[DFT-r2SCAN] Y2RhAu (space group P4/mmm): N(EF) with SOC = 0.53 per eV per atom
[r²SCAN+rVV10 with HSE06 band edges] MgCdSe2 (space group P-4m2), interstitial Se (Se_{i}): charge-state transition level (0/+) referenced to the VBM = 0.43 eV, charge-state transition level (0/+) under the CBM = 2.06 eV
[DFT-r2SCAN] Ag5MgSbO6 (space group P-31c), evaluated at temperature T = 300 K: κph ∥ a = 1.9 W/mK, b-axis lattice thermal conductivity = 1.9 W/mK, c-axis lattice thermal conductivity = 3.1 W/mK
[rVV10] PtPd2Te3Se3 (space group R3), 2D sheet, 3 ML: cleavage energy = 0.83 J/m^2
[r²SCAN+rVV10] AgAlTeS (110) surface (space group Cc), Ag-terminated, with Te beneath, from the bulk band edges: surface electron affinity χ = 3.50 eV
[DFT-PBEsol] BeMgGe2As4 (space group I-42m): lowest optical phonon frequency at Γ (imaginary shown as negative) = 74.68 cm^-1
[DFT-r2SCAN] Lu5In3O (space group I4/mcm): number of 5d electrons per lutetium atom in filled states = 1.8, barycentre of the filled part of the Lu 5d band referenced to the Fermi energy = -2.41 eV, number of 4f electrons per lutetium atom in filled states = 14, barycentre of the filled part of the Lu 4f band referenced to the Fermi energy = -5.46 eV, number of 5s electrons per indium atom in filled states = 1.1, barycentre of the filled part of the In 5s band referenced to the Fermi energy = -5.90 eV
[r²SCAN with HSE06 band edges] calcio-olivine (Ca2SiO4), P-on-Si substitution (P_{Si}): charge-state transition level (-/+) referenced to the VBM = 5.03 eV, charge-state transition level (-/+) under the CBM = 0.90 eV